Cd1 Cu2 Ge1 S2 Te2 (space group Fmm2), conduction electrons by HSE06+SOC => (S²σ/τ)_max at T = 300 K 3.5 ×10¹⁰ W/(m K² s), (S²σ/τ)_max at T = 600 K 9.6 ×10¹⁰ W/(m K² s), (S²σ/τ)_max at T = 900 K 18 ×10¹⁰ W/(m K² s)
I6 Pu1 Sc2 (space group C2/m) by r2SCAN+rVV10 => calculated minimum direct band gap 0.13 eV, calculated band gap with SOC 0.19 eV